At the r²SCAN level, HfSr4O6 (space group R-3c) (absolute temperature 300 K) shows a lattice contribution to the thermal conductivity along a within one grain of size 100 nm of 2.0 W/m·K, a lattice thermal conductivity along the b axis within a single 100 nm grain of 2.0 W/m·K and an intragranular κ_lat along the c axis (grain size 100 nm) of 3.0 W/m·K.
At the r²SCAN level, TbPt2Si (space group Pnma) shows a per-atom electron population of the occupied Tb(5d) states of 2.2, an occupied Tb 5d band centre relative to E_F of -3.34 eV, a per-atom electron population of the occupied Pt(5d) states of 9.0, an occupied Pt 5d band centre relative to E_F of -3.93 eV, a per-atom electron population of the occupied Si(3p) states of 2.9 and an occupied Si 3p band centre relative to E_F of -4.42 eV.
At the HSE06 level, the indium-tin pair (In_Ga–Sn_Ga) in gallium monoarsenide (remark: shallow levels aren't counted) shows a charge state stable across the entire band gap of 1 e.
According to r²SCAN+rVV10, MnCuTlTe2Se (space group P21/m) has a density of states at the Fermi level of 0.37 per eV per atom.
At the SCAN+rVV10 level, TaSnTiS6 (space group P3m1) (using the TiSnTaSe6 cell parameters) shows a density of states N(E) averaged over approximately E_F ± 0.2 eV of 0.408 states/eV per atom.
According to r²SCAN+rVV10, Cmmm Ta5B6(010) on C2/m Sc2Si2O7(010) has a minimum atom–atom distance between film and substrate of 2.10 Å.
According to r²SCAN, In3MgSr2 (space group Cm) has a reflectance at a wavelength of 450 nm of 60 %, a reflectance at a wavelength of 550 nm of 60 %, a reflectance at a wavelength of 633 nm of 61 % and a reflectance at a wavelength of 650 nm of 62 %.
At the HSE06 level, AgLaCaSeTe2 (space group Cmcm) shows a computed band gap E_g of 1.51 eV.
According to HSE06, GaPt9Sc2 (space group P4/mmm) has a formation energy of -1.01 eV/atom.
Experimentally, TaS2 (phase not stated) has a cohesive energy of 5.87 eV per atom. According to r²SCAN+rVV10, 6R-tantalum disulphide has a cohesive energy per atom with spin-orbit coupling (SOC) of 5.87 eV/atom.
According to r²SCAN, Al2MgTeS6 (space group C2/c) has a per-atom electron population of the occupied Al(3p) states of 1.6, a per-atom electron population of the occupied Te(5s) states of 1.9, an occupied Te 5s band centre relative to the VBM of -11.48 eV, a per-atom electron population of the occupied Te(5p) states of 3.0, a per-atom electron population of the occupied S(3p) states of 4.8 and an occupied S 3p band centre relative to the VBM of -2.41 eV.
At the r²SCAN+rVV10 level, C13H12N2O4 (space group P21) shows a V/N of 9.1 Å³ per atom.
At the r²SCAN level, AlF3 (space group Im-3) shows an energy offset between the first and second valence bands of 0.00 eV.
According to r²SCAN, the 119Sn Mössbauer spectrum of Ca2PdSn2 (space group P4/mbm) has a Sn Mössbauer shift δ (w.r.t. CaSnO3 or SnO2) of 1.89 mm/s, a Sn quadrupole splitting of 1.62 mm/s, a V_zz at the Sn nucleus of -18.7 ×10²¹ V/m² and a quadrupole asymmetry parameter for tin of 0.54.
According to r²SCAN, InCa6N5 (space group P63/mcm) has an E_above_hull of 70 meV per atom, an atomization energy per atom of 4.04 eV/atom and a density of 3.18 g/cm^3.
According to r²SCAN, Nb2Co3Rh3 (space group Pmmm) has a 44 component of the elastic stiffness tensor in Voigt notation of 174 GPa, a 55 component of the elastic stiffness tensor in Voigt notation of 148 GPa and a 66 component of the elastic stiffness tensor in Voigt notation of 141 GPa.